Calculated properties

NaAgAl2S4 (I-4, tetragonal), -1% biaxial strain in the (001) plane / HSE06 hybrid DFT (remark: without LO-TO splitting) / top optical phonon 444 cm-1
Sr2NiI (P21/m, monoclinic) / DFT (PBEsol) / theoretical band gap 0.00 eV
HfTa2Rh5 (Pbam, orthorhombic) / r2SCAN meta-GGA / quadrupole coupling size (Ta) 328 MHz / highest NQR line (Ta) 68.5 MHz
Mg4Ni5Sb4 (R3m) / r2SCAN meta-GGA / wavelength (dip in reflectance) 570 nm / reflectance (dip in reflectance) 28 %
Zn2Se3O8 (C2/c) / r2SCAN meta-GGA / nearest neighbours (Se–O) 1.68 Å / nearest neighbours (Zn–O) 2.01 Å
BaCr4S7 (P21/c, monoclinic) / r2SCAN meta-GGA / mean on site force constant (Ba) 38 N/m / mean on site force constant (Cr) 179 N/m / mean on site force constant (S) 136 N/m
CsScMnCl6 (P312, trigonal) / DFT (PBEsol) / shear modulus (Hill average) 6.86 GPa / Young's modulus (Hill average) 18.21 GPa / elastic constant C11 32.94 GPa / elastic constant C12 14.64 GPa / elastic constant C13 12.04 GPa / elastic constant C33 20.00 GPa
HfZrC (C2/m, monoclinic) / r2SCAN meta-GGA / shear modulus 62 GPa / Young's modulus 162 GPa